DFT results

crystal; space group; case; theory; remark; result
Si; -; Ge–N complex (Ge_Si–N_Si); HSE; -; "binding energy of the complex (energy cost of separating the pair) for Ge_Si^× + N_Si^• → (Ge_Si–N_Si)^• 0.02 eV; binding energy of the complex (energy cost of separating the pair) for Ge_Si^× + N_Si^× → (Ge_Si–N_Si)^× 0.16 eV; binding energy of the complex (energy cost of separating the pair) for Ge_Si^× + N_Si′ → (Ge_Si–N_Si)′ 0.21 eV"
GaN; -; Al–Mn complex (Al_Ga–Mn_Ga); HSE; -; "binding energy of the complex (energy cost of separating the pair) for Al_Ga^× + Mn_Ga^•• → (Al_Ga–Mn_Ga)^•• -0.04 eV; binding energy of the complex (energy cost of separating the pair) for Al_Ga^× + Mn_Ga^• → (Al_Ga–Mn_Ga)^• 0.03 eV; binding energy of the complex (energy cost of separating the pair) for Al_Ga^× + Mn_Ga^× → (Al_Ga–Mn_Ga)^× 0.04 eV; binding energy of the complex (energy cost of separating the pair) for Al_Ga^× + Mn_Ga′ → (Al_Ga–Mn_Ga)′ 0.04 eV"
monoclinic ZrO2; P21/c; F on O's site next to Ti on Zr's site; PBE0; -; "binding energy of the complex (energy cost of separating the pair) for F_O^• + Ti_Zr^× → (F_O–Ti_Zr)^• 0.11 eV; binding energy of the complex (energy cost of separating the pair) for F_O^• + Ti_Zr′ → (F_O–Ti_Zr)^× 0.44 eV; binding energy of the complex (energy cost of separating the pair) for F_O^× + Ti_Zr′ → (F_O–Ti_Zr)′ 0.72 eV"
wurtzite AlN; P63mc; C on N's site next to a vacancy of Al; PBE0; "C_N–v_Al(+2) can rearrange into a lower defect; C_N–v_Al(+2) may not be converged; C_N–v_Al can rearrange into a lower defect; v_Al can rearrange into a lower defect"; binding energy of the complex (energy cost of separating the pair) for C_N^• + Vac_Al^• → (C_N–Vac_Al)^•• 5.75 eV
HfZrO4; Pc; La on Hf's site next to Sc on Hf's site, an ordered alloy; r²SCAN; "the host may rearrange around La_Hf–Sc_Hf(+1); the host may rearrange around La_Hf(+1)"; binding energy of the complex (energy cost of separating the pair) for La_Hf^• + Sc_Hf^× → (La_Hf–Sc_Hf)^• 0.62 eV
sapphire (Al2O3); -; Ga–Cu complex (Ga_Al–Cu_i); HSE; "the host may rearrange around Ga_Al–Cu_i(-1); the host may rearrange around Cu_i(-1)"; binding energy of the complex (energy cost of separating the pair) for Ga_Al^× + Cu_i′ → (Ga_Al–Cu_i)′ 1.69 eV
monoclinic Ga2O3; -; Ge–H complex (Ge_Ga–H_i); HSE; -; "binding energy of the complex (energy cost of separating the pair) for Ge_Ga^• + H_i^• → (Ge_Ga–H_i)^•• -0.36 eV; binding energy of the complex (energy cost of separating the pair) for Ge_Ga^• + H_i^• + 2 e⁻ → (Ge_Ga–H_i)^× 0.49 eV"
cubic Y2O3; Ia-3; Al on Y's site next to Si on Y's site; r²SCAN; the host may rearrange around Al_Y–Si_Y(+3); binding energy of the complex (energy cost of separating the pair) for Al_Y^• + Si_Y^•• → (Al_Y–Si_Y)^••• 0.64 eV
monoclinic HfO2; P21/c; S on O's site next to Y on Hf's site; r²SCAN; a level of S_O–Y_Hf may be missing; "binding energy of the complex (energy cost of separating the pair) for S_O^•••• + Y_Hf′ → (S_O–Y_Hf)^••• 1.18 eV; binding energy of the complex (energy cost of separating the pair) for S_O^•• + Y_Hf′ → (S_O–Y_Hf)^• 0.70 eV; binding energy of the complex (energy cost of separating the pair) for S_O^× + Y_Hf′ → (S_O–Y_Hf)′ 0.22 eV"
AlAs; -; Si–H complex (Si_Al–H_i); HSE; -; "binding energy of the complex (energy cost of separating the pair) for Si_Al^• + H_i^• → (Si_Al–H_i)^•• -0.35 eV; binding energy of the complex (energy cost of separating the pair) for Si_Al^• + H_i′ → (Si_Al–H_i)^× 0.68 eV"
A-type La2O3; -; N–Y complex (N_O–Y_La); HSE; "the host may rearrange around N_O–Y_La(+5); N_O–Y_La(+5) may not be converged; the host may rearrange around N_O(+7); N_O(+7) may not be converged"; binding energy of the complex (energy cost of separating the pair) for Fermi level at the host's own trapped hole's level -0.12 eV
low quartz (SiO2); -; C–Na complex (C_O–Na_i); r²SCAN; "C_O–Na_i(+3) may not be converged; the host may rearrange around C_O–Na_i(+3)"; binding energy of the complex (energy cost of separating the pair) for C_O^•• + Na_i^• → (C_O–Na_i)^••• -1.58 eV